DFT results

Formula  Symmetry  Theory  Energy above hull (E_hull) [meV atom⁻¹]  Cohesive energy [eV atom⁻¹]  Mass density [g/cm3]
potassium cerium chromium selenide K2CeCrSe4  P2/m, no. 10  r²SCAN+rVV10  95  4.08  4.47